- Ca3NiZn3 (space group C2/m): r²SCAN volume of the unit cell (28 atoms) 641.2 Å³, volume per atom 22.90 Å³
- Hf2SnSSe5 (space group Cm): rVV10 volume of the unit cell 465.8 Å³, number of formula units Z 2
- SrCaFe4Ge4 (space group Cmmm): PBEsol volume of the unit cell (20 atoms) 329.6 Å³
- CdZn2S3 (space group I-4m2): PBEsol volume of the unit cell (12 atoms) 252.0 Å³
- GaAl2P3 (space group Immm): PET-OMAD-S (machine-learned potential) volume of the unit cell (12 atoms) 192.9 Å³
- TiPdSi2 (space group Pmc21): SevenNet-l3i5 (machine-learned potential) (remark: doubtful: it relaxed to a cell whose proportions differ from the given one's by over 8%) volume of the unit cell 119.7 Å³, number of atoms in the cell 8
- LuBi2O4Cl (space group P4/mmm): PBE volume of the unit cell (8 atoms) 138.0 Å³
- KNbBr6 (space group C2/c): r2SCAN+rVV10 volume of the unit cell (Z = 4) 1023 Å³
- VFeP2 (space group Pmn2_1): r²SCAN volume of the unit cell 102.6 Å³, number of formula units Z 2
- TlVHBr2 (space group Cmcm): r2SCAN+U+rVV10 volume of the unit cell (20 atoms) 475.4 Å³
- SnSiO4 (space group P6_3): PET-OMat-S (machine-learned potential) volume of the unit cell 238.0 Å³, number of formula units Z 2
- MgLi2SiTe4 (space group I-42m): r2SCAN-L volume of the unit cell (16 atoms) 479.4 Å³
- SnF4 (tin tetrafluoride) (space group C2/c): HSE06+D3 volume of the unit cell (Z = 4) 236.9 Å³
- SnSi6C3Ge4 (space group R3m): PBEsol volume of the unit cell (hexagonal axes) 714.0 Å³, number of atoms in the cell 42, volume per atom 17.00 Å³
- Sc4HfN4 (space group R-3m): PBEsol volume of the unit cell (hexagonal axes, 27 atoms) 341.8 Å³, volume per atom 12.66 Å³
- SnGe4Se5 (space group Pnma): r2SCAN+rVV10 volume of the unit cell 975.2 Å³, number of formula units Z 4
- NbIO4F2 (space group P1): HSE06+D3(BJ) volume of the unit cell 118.3 Å³, number of formula units Z 1
- YSc2Co12Ga3 (space group P6/mmm): r²SCAN volume of the unit cell (Z = 1) 247.1 Å³, volume per atom 13.73 Å³
- Zr3AlC (space group Pm-3m): PBEsol volume of the unit cell 90.06 Å³, number of formula units Z 1
- ScMn3Au12 (space group P4/mmm): MACE-MPA-0 (machine-learned potential) (remark: not the ground state) volume of the unit cell (16 atoms) 284.3 Å³, volume per atom 17.77 Å³
- alpha-titanium (space group P6_3/mmc): EAM (force field) volume of the unit cell 35.34 Å³, number of atoms in the cell 2, volume per atom 17.67 Å³
- V3Si2O8 (space group Cmce): HSE06 volume of the unit cell 523.1 Å³, number of formula units Z 4, volume per atom 10.06 Å³
- CrFeSTe (space group P3m1): SevenNet-l3i5 (machine-learned potential) (remark: doubtful: it relaxed to a cell whose proportions differ from the given one's by over 8%) volume of the unit cell (4 atoms) 63.34 Å³
- Li2MnO2 (space group P-3m1): PBEsol volume of the unit cell 45.52 Å³, number of formula units Z 1